laitakarite (Bi4Se3), absolute temperature 300 K | r2SCAN+rVV10 (remark: metallic, and in good metals electrons carry most of the heat; the lattice part leaves out scattering by electrons, so may be too high) | phononic part of the thermal conductivity for heat flow along the crystallographic a axis: 2.0 W m-1 K-1 | lattice thermal conductivity along the b axis: 2.0 W m-1 K-1 | κph ∥ c: 0.58 W m-1 K-1
forsterite (magnesium orthosilicate) [Pnma], CB electrons | r2SCAN + spin-orbit coupling | maximum S²σ/τ at 300 K: 2.7 ×10¹⁰ W/(m K² s) | maximum S²σ/τ at 600 K: 7.6 ×10¹⁰ W/(m K² s) | maximum S²σ/τ at 900 K: 14 ×10¹⁰ W/(m K² s)
Au5Zn [P-62m] | AM05 | lowest optical-branch frequency at the BZ center (negative for an imaginary mode): 55.29 1/cm
Mg4CoIn [Immm] | r2SCAN meta-GGA | ΔEf: -0.02 eV atom⁻¹
cobalt aluminum oxide [P3m1] | r2SCAN+U | Al–O nearest-neighbor distance: 1.81 angstrom | Co–O nearest-neighbor distance: 1.93 angstrom
Os15PdSi16 [R3] | r2SCAN meta-GGA | ρ_calc: 13.13 g/cm^3 | formation energy with respect to competing phases: 38 meV/atom | cohesion energy: 6.63 eV atom⁻¹ | total DOS at the Fermi energy: 0.18 per eV per atom
KBaHg4 [Imm2] | r2SCAN meta-GGA | shortest Hg–Hg bond length: 3.03 angstrom | K–Hg nearest-neighbor distance: 3.49 angstrom | Ba–Hg nearest-neighbor distance: 3.54 angstrom
cesium tetrafluoroaurate [Immm] | r2SCAN meta-GGA | RMS atomic displacement (Cs, a axis, 298 K): 0.162 angstrom | r.m.s. amplitude of vibration of cesium parallel to the b axis at 298 K: 0.164 angstrom | square root of the c-axis mean-square displacement (MSD) of Cs at 298 K: 0.133 angstrom | RMS atomic displacement (Au, a axis, 298 K): 0.138 angstrom | r.m.s. amplitude of vibration of gold parallel to the b axis at 298 K: 0.149 angstrom | square root of the c-axis mean-square displacement (MSD) of Au at 298 K: 0.117 angstrom